Simulation summary

When PbSnSeTe in R3m is calculated with DFT (PBEsol), the cell volume V (hexagonal axes, Z = 3) is 356.4 Å³.
When Rb3Y3HfS8 in R-3m is calculated with r2SCAN+rVV10, the cell volume V (hexagonal axes, 45 atoms) is 1251 Å³.
When Sr4CdCuP2As2 in Pm is calculated with hybrid DFT (HSE06), the cell volume V is 285.0 Å³ and the number of formula units Z is 1.
When BaSrPt2O6 in P-6m2 is calculated with MACE-MPA-0 (machine-learned potential), the cell volume V is 154.5 Å³ and the number of atoms in the cell is 10.
We ran hybrid DFT (HSE06) on Ca3Al3Sn2SbO14 in P321 and found that its cell volume V (23 atoms) is 296.6 Å³.
When Hf3SnO8 in P2 is calculated with MACE-MPA-0 (machine-learned potential), the cell volume V (12 atoms) is 149.0 Å³.
We ran DFT (PBE) on CsCl-type TiRu and found that its cell volume V is 29.29 Å³, its number of atoms in the cell is 2 and its volume per atom is 14.64 Å³.
We ran DFT (r2SCAN) on wurtz-stannite AgCd2GaS4 and found that its cell volume V is 375.5 Å³ and its number of formula units Z is 2.
We ran r2SCAN+rVV10 on PbLaYO2 in C2/m and found that its cell volume V (Z = 4) is 437.2 Å³.
We ran HISS on Ti3Ni2In in P4/mmm and found that its cell volume V is 90.72 Å³ and its number of formula units Z is 1.
When NaLiFe2O4 in Cm is calculated with r2SCAN+U, the cell volume V is 630.4 Å³, the number of atoms in the cell is 64 and the volume per atom is 9.850 Å³.
We ran TM on tetragonal barium tungstate and found that its cell volume V (Z = 4) is 399.0 Å³.
When PtP2S6 in C2/m is calculated with rev-vdW-DF2, the cell volume V is 431.5 Å³, the number of formula units Z is 2 and the volume per atom is 23.97 Å³.
When In2BiGaO6 in R3 is calculated with WC, the cell volume V (hexagonal axes, Z = 3) is 385.3 Å³.
When Ag2BiTe3 in P21/m is calculated with r2SCAN+rVV10, the cell volume V (Z = 2) is 353.3 Å³.
When In7SnPb in P312 is calculated with OFR2, the cell volume V (Z = 1) is 236.7 Å³.